formula & symmetry & functional & real part of the dielectric function at 633 nm & imaginary part of the dielectric function at 633 nm \\
\hline
LaZn2 & P6/mmm, hexagonal & r2SCAN & -6.9 & 16 \\
BaIn2Bi2 & P63/mmc, hexagonal & r²SCAN+rVV10 & 19 & 16 \\
HfZrC2 & R-3m & r2SCAN & 3.4 & 15 \\
CaY2Te3 & P-3m1 & r²SCAN+rVV10 & -0.64 & 2.5 \\
Zn2In2F7 & C2/m & r2SCAN & 2.9 & 0.31 \\
Y4NiRu2 & R-3m, rhombohedral & r2SCAN & -3.3 & 16 \\
SrAuAl & P4/nmm, tetragonal & r2SCAN & 2.1 & 16 \\
Ba2Ga3Sn & Pmm2, orthorhombic & r2SCAN & -0.58 & 17 \\
Pt2InSn & Pmmn, orthorhombic & r2SCAN & -9.7 & 10 \\
Au3GaSi & Cmcm, orthorhombic & r2SCAN & -0.97 & 13 \\
CaHfSb2 & R-3m, rhombohedral & r²SCAN+rVV10 & 0.66 & 9.6 \\
YbAu2Si2 & I4/mmm, tetragonal & r2SCAN & 2.9 & 12 \\
Ta4Nb3Mo4 & C2/m, monoclinic & r2SCAN & -4.0 & 24 \\
Y4Pd2O & P21/m, monoclinic & r2SCAN & -3.6 & 9.1 \\
SrLaIn & P63/mmc, hexagonal & r2SCAN & -4.8 & 20 \\
YScCTe & P-6m2, hexagonal & r2SCAN & 11 & 11 \\